Simulation summary

formula, symmetry, functional, remark, m_e* [m₀], observed
O12P4Sb, P-1, DFT-r2SCAN, -, 2.40, -
In2TeSe, P3m1, BEEF-vdW, doubtful: the gap is so narrow that the bands may be inverted, 0.09, -
SZn, P3m1, DFT-r2SCAN, -, 0.20, SZn (hexagonal (C6v)): electron mass = 0.28 m_e (single crystal)
CsOSe2U, P2_1/m, r²SCAN+rVV10, -, 24.00, -
C4H7ON, P-1, r²SCAN+rVV10, -, 5.00, -
ClCs6F2H3, C2/m, r²SCAN+rVV10, -, 0.65, -
Na2NpPb3S6, C2/m, r²SCAN+rVV10, -, 7.10, -
BeBr3ClCu2, Cm, BEEF-vdW, -, 0.31, -